AMSET without the carriers' screening of phonons (r²SCAN's bands fitted to HSE06's, with spin-orbit coupling) run on Y₃GaS₆ (#36) finished: share of polar phonons in the pure crystal's scattering of electrons at 900 K = 97 %, ratio of the best axis's peak power factor with electrons at 900 K by AMSET to the worst axis's at that doping = 2.9, peak power factor with electrons at 900 K by AMSET along the best axis = 10.7 μW/(cm K²), conductivity with 10¹⁹ electrons per cm³ at 900 K by AMSET = 5 S/cm, mobility with 10¹⁹ electrons per cm³ at 900 K by AMSET = 3 cm²/(V s)